Computed values

formula  space group  case  theory  volume [Å³ per atom]
Pd3NiCo  P21/m  -  DFT (r2SCAN)  13
GaHg3Sr  I4mm  +1.5% uniaxial strain along [100]  HSEsol  25
La2Ir3PtP4  P-4m2  -  DFT (r2SCAN)  17
TiHf2Hg  P4/mmm  -  DFT-PBEsol  20
In6Ag3Ba2  P-62m  -  DFT (r2SCAN)  28
YCoIn5  P4/mmm  -  r²SCAN+rVV10  22
Zn5Ba  Pnma  -  DFT (r2SCAN)  20
FeTlLiBr4  I-4  -  r²SCAN+U+rVV10  31